Computed values

When Sc4NiBi2 (I4/mcm) is calculated with r2SCAN, the colour CIELAB (L*) is 71, the colour CIELAB (a*) is 2, the colour CIELAB (b*) is -1 and the colour CIELAB (C*) is 2.